| crystal | space group | system | functional | result |
|---|---|---|---|---|
| SnO | Pca21 | +3% uniaxial strain along [100] | HSE06+BSE | median energy of the optical transitions 3.896 eV |
| AuCuBi2O2S2 | P-4m2 | on the lattice of AgCuBi2O2S2 | revTPSS | median energy of the optical transitions 3.809 eV |
| Al5As4InP2 | P3m1, No. 156 | at 4 GPa | PBEsol | median energy of the optical transitions 4.414 eV |
| O2S | Aea2, No. 41 | +1.6% uniaxial strain along [100] | TASK | median energy of the optical transitions 11.05 eV |
| ScAl3N4 | P-43m | - | HSE06 | median energy of the optical transitions 8.879 eV; energy relative to the Amm2 order -8.544 meV/atom |